{"formula": "ordered WGe₀.₅Si₁.₅", "sg": "Pm, #6", "xc": "SevenNet-l3i5 (machine-learned potential)", "conventional cell volume [Å³]": 169.6, "number of atoms in the cell": 12, "volume per atom [Å³]": 14.14}
{"formula": "Al₄Cu₇CoMn₄", "sg": "P-43m, #215", "xc": "PBEsol", "conventional cell volume [Å³]": 196.8, "number of atoms in the cell": 16, "volume per atom [Å³]": 12.30}